Computed values

compound	space group	theory	result
Zr3HfTi2Ge2Si	Amm2	r2SCAN+SOC	volume of the unit cell 333.2 Å³; number of formula units Z 2
ferroelectric LiNbO3	R3c	vdW-DF-cx	volume of the unit cell (hexagonal axes, Z = 6) 320.8 Å³
CaBi2SiO6	P21/c	r2SCAN	unit cell volume (Z = 4) 577.6 Å³
hexagonal VB2	-	PBEsol	cell volume V (3 atoms) 22.99 Å³; volume per atom 7.662 Å³
LiMoOsIn	F-43m	PET-MAD-S 1.6 (machine-learned potential)	conventional cell volume 245.2 Å³; number of atoms in the cell 16
K2CdGeSe3S	Cmc21	PBEsol	volume of the unit cell (32 atoms) 836.9 Å³
ScY2P	R-3m	optB88-vdW	cell volume V (hexagonal axes, 12 atoms) 324.9 Å³
YSF	Pnma	r2SCAN	cell volume 246.1 Å³; number of atoms in the cell 12
TiTe	Pnma	HISS	volume of the conventional unit cell (Z = 4) 169.6 Å³; volume per atom 21.20 Å³
Rb2NaInCl4	P2/m	r2SCAN	volume of the conventional unit cell 253.9 Å³; number of atoms in the cell 8
B3Al4P3As4	R3m	PBEsol	unit cell volume (hexagonal axes, Z = 3) 747.7 Å³
ScZr3C3O	Amm2	r2SCAN	unit cell volume 203.4 Å³; number of atoms in the cell 16
BaSrPd	C2/m	r2SCAN+rVV10	volume of the unit cell (12 atoms) 502.6 Å³; volume per atom 41.88 Å³
RbLiVO3	Cmcm	PBE+U	cell volume V 382.1 Å³; number of atoms in the cell 24
delta-Ni2Al3	P-3m1	PBEsol	conventional cell volume (5 atoms) 67.46 Å³; volume per atom 13.49 Å³
2H delafossite AgCoO2	-	r2SCAN+rVV10	unit cell volume 86.00 Å³; number of formula units Z 2; volume per atom 10.75 Å³
ScMnCuPt	F-43m	PBEsol	cell volume V 244.3 Å³; number of formula units Z 4; volume per atom 15.27 Å³
ScInGaAlO6	R3	PBEsol	volume of the unit cell (hexagonal axes) 309.9 Å³; number of formula units Z 3
Zr4AlSiC2	P-6m2	r2SCAN	unit cell volume 134.4 Å³; number of formula units Z 1; volume per atom 16.80 Å³
LiPt2	Fd-3m	LDA	unit cell volume 386.1 Å³; number of formula units Z 8
Hf6ZrInN8	Fm-3m	PET-OMAD-S (machine-learned potential)	unit cell volume 741.6 Å³; number of atoms in the cell 64; volume per atom 11.59 Å³
TiVGe4	F222	r2SCAN	conventional cell volume (24 atoms) 362.8 Å³; volume per atom 15.12 Å³
ZnSnO2	P4/nmm	SevenNet-l3i5+D3(BJ) (machine-learned potential)	volume of the unit cell (8 atoms) 120.1 Å³
K3Sm2AcTe6	C2/m	r2SCAN+rVV10	cell volume 902.9 Å³; number of atoms in the cell 24